First-principles data

When Sr2PdRhO6 (C2/m) is calculated with DFT (r2SCAN), the elastic constant (C11) is 259 GPa, the elastic constant (C12) is 92.7 GPa, the elastic constant (C13) is 145 GPa, the elastic constant (C22) is 260 GPa, the elastic constant (C23) is 114 GPa and the elastic constant (C33) is 248 GPa.
We ran DFT (r2SCAN) on Sc$_{5}$Co$_{4}$Ni (P4/mmm) and found that its elastic constant (C11) is 197 GPa, its elastic constant (C12) is 58.4 GPa, its elastic constant (C13) is 55.8 GPa, its elastic constant (C33) is 195 GPa, its elastic constant (C44) is 58.9 GPa and its elastic constant (C66) is 61.3 GPa.
When Sc4RuZnGa2 (R-3m) is calculated with DFT (r2SCAN), the elastic constant (C11) is 184 GPa, the elastic constant (C12) is 70.5 GPa, the elastic constant (C13) is 47.2 GPa, the elastic constant (C33) is 214 GPa, the elastic constant (C44) is 41.8 GPa and the elastic constant (C14) is -20.7 GPa.
When Sc$_{4}$CoNi$_{3}$ (P4/mmm) is calculated with DFT (r2SCAN), the elastic constant (C11) is 186 GPa, the elastic constant (C12) is 82.1 GPa, the elastic constant (C13) is 68.4 GPa, the elastic constant (C33) is 199 GPa, the elastic constant (C44) is 52.8 GPa and the elastic constant (C66) is 56.5 GPa.
When ZrIr$_{2}$Si$_{2}$ (P4/nmm) is calculated with DFT (r2SCAN), the elastic constant (C11) is 299 GPa, the elastic constant (C12) is 161 GPa, the elastic constant (C13) is 198 GPa, the elastic constant (C33) is 302 GPa, the elastic constant (C44) is 63.5 GPa and the elastic constant (C66) is 93.9 GPa.
When Cr$_{4}$Fe (C2/m) is calculated with DFT (r2SCAN), the elastic constant (C46) is -4.5 GPa.
We ran r2SCAN+rVV10 on Zn3Al2Te6 (R3) and found that its elastic constant (C11) is 67.0 GPa, its elastic constant (C12) is 26.3 GPa, its elastic constant (C13) is 18.5 GPa, its elastic constant (C33) is 91.0 GPa, its elastic constant (C44) is 18.7 GPa and its elastic constant (C14) is 0.1 GPa.
We ran r2SCAN+rVV10 on C$_{5}$H$_{6}$LiN$_{3}$O$_{3}$ (P2$_{1}$/c) and found that its elastic constant (C11) is 94.1 GPa, its elastic constant (C12) is 9.1 GPa, its elastic constant (C13) is 22.5 GPa, its elastic constant (C22) is 31.1 GPa, its elastic constant (C23) is 12.5 GPa and its elastic constant (C33) is 36.7 GPa.
When La$_{4}$Ir$_{3}$Ga (Pmm2) is calculated with DFT (r2SCAN), the elastic constant (C44) is 29.7 GPa, the elastic constant (C55) is 12.5 GPa and the elastic constant (C66) is 21.1 GPa.
When Fe$_{2}$VS$_{4}$ (Cm) is calculated with DFT (r2SCAN), the elastic constant (C11) is 134 GPa, the elastic constant (C12) is 45.6 GPa, the elastic constant (C13) is 42.8 GPa, the elastic constant (C22) is 124 GPa, the elastic constant (C23) is 51.2 GPa and the elastic constant (C33) is 139 GPa.
We ran r2SCAN+rVV10 on Cu$_{2}$MoTe$_{4}$ (I$\bar{4}$2m) and found that its elastic constant (C11) is 71.8 GPa, its elastic constant (C12) is 15.2 GPa, its elastic constant (C13) is 12.4 GPa, its elastic constant (C33) is 33.9 GPa, its elastic constant (C44) is 12.6 GPa and its elastic constant (C66) is 24.9 GPa.
We ran DFT (r2SCAN) on SrAu2S4 (I41/a) and found that its elastic constant (C16) is 11.7 GPa.